Simulation summary

C24H20Cd2Cl2N12O2 [P-1]; r2SCAN+rVV10; rate of change of the band gap with pressure -41.5 meV/GPa; computed dE_g/d ln V 0.40 eV; computed direct band gap deformation potential ∂Eg,dir/∂ln V 0.33 eV; hydrostatic bulk modulus 9.6 GPa
K2Mn(SO4)2·2H2O [P-1]; r2SCAN+U; rate of change of the band gap with pressure 22.9 meV/GPa; computed dE_g/d ln V -0.81 eV; computed direct band gap deformation potential ∂Eg,dir/∂ln V -2.34 eV; relative change in magnetic moment per unit volumetric strain, (dM/M)/(dV/V) 0.01; hydrostatic bulk modulus 35.2 GPa
Mn2Si4O11 [P-1]; r2SCAN+U; rate of change of the band gap with pressure 33.7 meV/GPa; computed dE_g/d ln V -2.72 eV; computed direct band gap deformation potential ∂Eg,dir/∂ln V -2.40 eV; relative change in magnetic moment per unit volumetric strain, (dM/M)/(dV/V) 0.13; hydrostatic bulk modulus 80.6 GPa
SrMg2Sb2 [P-3m1]; r2SCAN+rVV10; rate of change of the band gap with pressure -30.2 meV/GPa; computed dE_g/d ln V 1.29 eV; computed direct band gap deformation potential ∂Eg,dir/∂ln V -1.97 eV; hydrostatic bulk modulus 42.6 GPa
La2AgGaTe5 [Cmc21]; r2SCAN+rVV10; rate of change of the band gap with pressure -45.9 meV/GPa; computed dE_g/d ln V 2.18 eV; computed direct band gap deformation potential ∂Eg,dir/∂ln V 1.42 eV; hydrostatic bulk modulus 47.5 GPa
Zn4MnSe4S [Imm2]; r2SCAN; rate of change of the band gap with pressure 58.3 meV/GPa; computed dE_g/d ln V -3.77 eV; computed direct band gap deformation potential ∂Eg,dir/∂ln V -3.77 eV; relative change in magnetic moment per unit volumetric strain, (dM/M)/(dV/V) 0.13; hydrostatic bulk modulus 64.6 GPa
Gd3SbO3 [C2/m]; r2SCAN; rate of change of the band gap with pressure 13.3 meV/GPa; computed dE_g/d ln V -1.33 eV; computed direct band gap deformation potential ∂Eg,dir/∂ln V -1.34 eV; relative change in magnetic moment per unit volumetric strain, (dM/M)/(dV/V) 0.02; hydrostatic bulk modulus 100 GPa
Ca2BiVO6 [Cmc21]; r2SCAN; rate of change of the band gap with pressure -62.9 meV/GPa; computed dE_g/d ln V 4.01 eV; computed direct band gap deformation potential ∂Eg,dir/∂ln V 3.83 eV; hydrostatic bulk modulus 63.7 GPa
BiRhO3 [Cmcm]; r2SCAN; rate of change of the band gap with pressure 2.8 meV/GPa; computed dE_g/d ln V -0.42 eV; computed direct band gap deformation potential ∂Eg,dir/∂ln V -1.89 eV; hydrostatic bulk modulus 149 GPa
Er5Mo2O12 [C2]; r2SCAN+U (remark: 4f levels left out; 4f moments left out); rate of change of the band gap with pressure -17.6 meV/GPa; computed dE_g/d ln V 3.05 eV; computed direct band gap deformation potential ∂Eg,dir/∂ln V 3.19 eV; relative change in magnetic moment per unit volumetric strain, (dM/M)/(dV/V) 4.96; hydrostatic bulk modulus 173 GPa
CsLuZnS3 [Cmcm]; r2SCAN+rVV10; rate of change of the band gap with pressure -59.7 meV/GPa; computed dE_g/d ln V 2.04 eV; computed direct band gap deformation potential ∂Eg,dir/∂ln V 1.61 eV; hydrostatic bulk modulus 34.2 GPa
Ba7CuFe6F34 [C2/m]; r2SCAN+U; rate of change of the band gap with pressure -8.6 meV/GPa; computed dE_g/d ln V 0.49 eV; computed direct band gap deformation potential ∂Eg,dir/∂ln V 0.49 eV; relative change in magnetic moment per unit volumetric strain, (dM/M)/(dV/V) 0.00; hydrostatic bulk modulus 57.1 GPa
NbAsO4 [P-1]; r2SCAN; rate of change of the band gap with pressure 1.1 meV/GPa; computed dE_g/d ln V -0.05 eV; computed direct band gap deformation potential ∂Eg,dir/∂ln V -0.05 eV; hydrostatic bulk modulus 41.4 GPa
Zr2Ru3Sb2 [R3m]; r2SCAN; rate of change of the band gap with pressure 7.1 meV/GPa; computed dE_g/d ln V -1.28 eV; computed direct band gap deformation potential ∂Eg,dir/∂ln V -1.19 eV; hydrostatic bulk modulus 180 GPa
CoMoTeO6 [P21212]; r2SCAN+U+rVV10; rate of change of the band gap with pressure -43.9 meV/GPa; computed dE_g/d ln V 2.82 eV; computed direct band gap deformation potential ∂Eg,dir/∂ln V 3.00 eV; relative change in magnetic moment per unit volumetric strain, (dM/M)/(dV/V) 0.03; hydrostatic bulk modulus 64.3 GPa
AlAsSe3 [C2/m]; r2SCAN+rVV10; rate of change of the band gap with pressure 60.3 meV/GPa; computed dE_g/d ln V -1.05 eV; computed direct band gap deformation potential ∂Eg,dir/∂ln V -1.05 eV; hydrostatic bulk modulus 17.3 GPa
HgSe [Pnma]; r2SCAN+rVV10; rate of change of the band gap with pressure 32.1 meV/GPa; computed dE_g/d ln V -0.75 eV; computed direct band gap deformation potential ∂Eg,dir/∂ln V -0.75 eV; hydrostatic bulk modulus 23.2 GPa [experiment: HgSe (zincblende, F-43m): bulk modulus 50 GPa]
YInS3 [Ama2]; r2SCAN+rVV10; rate of change of the band gap with pressure -83.9 meV/GPa; computed dE_g/d ln V 1.63 eV; computed direct band gap deformation potential ∂Eg,dir/∂ln V 1.59 eV; hydrostatic bulk modulus 19.4 GPa
KFeH4P4O14 [P-1]; r2SCAN+U+rVV10; rate of change of the band gap with pressure 14.8 meV/GPa; computed dE_g/d ln V -0.55 eV; computed direct band gap deformation potential ∂Eg,dir/∂ln V -0.57 eV; relative change in magnetic moment per unit volumetric strain, (dM/M)/(dV/V) 0.00; hydrostatic bulk modulus 36.9 GPa
alpha-manganese telluride [P63/mmc]; r2SCAN; rate of change of the band gap with pressure -68.1 meV/GPa; computed dE_g/d ln V 3.69 eV; computed direct band gap deformation potential ∂Eg,dir/∂ln V 2.42 eV; relative change in magnetic moment per unit volumetric strain, (dM/M)/(dV/V) 0.25; hydrostatic bulk modulus 54.2 GPa [experiment: bulk modulus 54 GPa]
La3AsO3 [C2/m]; r2SCAN; rate of change of the band gap with pressure 2.8 meV/GPa; computed dE_g/d ln V -0.24 eV; computed direct band gap deformation potential ∂Eg,dir/∂ln V -0.15 eV; hydrostatic bulk modulus 87.5 GPa
CaSn2GeTe4 [P2/m]; r2SCAN+rVV10; rate of change of the band gap with pressure -71.7 meV/GPa; computed dE_g/d ln V 3.35 eV; computed direct band gap deformation potential ∂Eg,dir/∂ln V 2.77 eV; hydrostatic bulk modulus 46.7 GPa
MgV5O10 [P1]; r2SCAN+U; rate of change of the band gap with pressure -17.3 meV/GPa; computed dE_g/d ln V 2.62 eV; computed direct band gap deformation potential ∂Eg,dir/∂ln V 2.07 eV; relative change in magnetic moment per unit volumetric strain, (dM/M)/(dV/V) 0.30; hydrostatic bulk modulus 152 GPa
Ba2CrNbO6 [P63/mmc]; r2SCAN+U; rate of change of the band gap with pressure -21.9 meV/GPa; computed dE_g/d ln V 3.27 eV; computed direct band gap deformation potential ∂Eg,dir/∂ln V 2.98 eV; relative change in magnetic moment per unit volumetric strain, (dM/M)/(dV/V) 0.26; hydrostatic bulk modulus 149 GPa
Cs5BrCl4 [I4/m]; r2SCAN+rVV10; rate of change of the band gap with pressure 136 meV/GPa; computed dE_g/d ln V -2.13 eV; computed direct band gap deformation potential ∂Eg,dir/∂ln V -2.14 eV; hydrostatic bulk modulus 15.6 GPa
Co2V2O5(SeO3)2 [P21/m]; r2SCAN+U; rate of change of the band gap with pressure -51.9 meV/GPa; computed dE_g/d ln V 3.10 eV; computed direct band gap deformation potential ∂Eg,dir/∂ln V 3.16 eV; relative change in magnetic moment per unit volumetric strain, (dM/M)/(dV/V) 0.00; hydrostatic bulk modulus 59.8 GPa
V(C4O4)F·2H2O [P21/c]; r2SCAN+U+rVV10; rate of change of the band gap with pressure 21.6 meV/GPa; computed dE_g/d ln V -0.50 eV; computed direct band gap deformation potential ∂Eg,dir/∂ln V -0.69 eV; relative change in magnetic moment per unit volumetric strain, (dM/M)/(dV/V) 0.04; hydrostatic bulk modulus 23.1 GPa
Gd3ONTe2 [Pnma]; r2SCAN; rate of change of the band gap with pressure -12.1 meV/GPa; computed dE_g/d ln V 0.77 eV; computed direct band gap deformation potential ∂Eg,dir/∂ln V 0.85 eV; relative change in magnetic moment per unit volumetric strain, (dM/M)/(dV/V) 0.01; hydrostatic bulk modulus 63.3 GPa
AlAsTe [P213]; r2SCAN; rate of change of the band gap with pressure -18.1 meV/GPa; computed dE_g/d ln V 1.22 eV; computed direct band gap deformation potential ∂Eg,dir/∂ln V 2.13 eV; hydrostatic bulk modulus 67.8 GPa
C9H13ClNO2P [P-1]; r2SCAN+rVV10; rate of change of the band gap with pressure -91.2 meV/GPa; computed dE_g/d ln V 0.85 eV; computed direct band gap deformation potential ∂Eg,dir/∂ln V 0.78 eV; hydrostatic bulk modulus 9.4 GPa
C4H10I3NOPb [P212121]; r2SCAN+rVV10; rate of change of the band gap with pressure -77.2 meV/GPa; computed dE_g/d ln V 0.95 eV; computed direct band gap deformation potential ∂Eg,dir/∂ln V 0.14 eV; hydrostatic bulk modulus 12.3 GPa
Ba5Hf4S13 [I4/mmm]; r2SCAN+rVV10; rate of change of the band gap with pressure -33.1 meV/GPa; computed dE_g/d ln V 2.46 eV; computed direct band gap deformation potential ∂Eg,dir/∂ln V 3.20 eV; hydrostatic bulk modulus 74.5 GPa